Computed values

compound & symmetry & system & functional & result \\
\hline
Ra2NiNpO6 & Fm-3m & - & r2SCAN+U shifted to the HSE06 gap & E_onset (direct absorption, α = 10/μm) 4.14 eV; direct optical absorption coefficient α at λ = 589 nm 0.00 per μm; maximum theoretical PV efficiency for a 0.5-micrometer-thick absorber (direct absorption only) 0.7 % \\
Cd4SnS3Te2 & Cm & neutral Cd vacancy (site 4 of 4), 30-atom cell & DFT-PBEsol & density of states N(E) averaged over approximately E_F ± 0.4 eV 0.233 states/eV per atom \\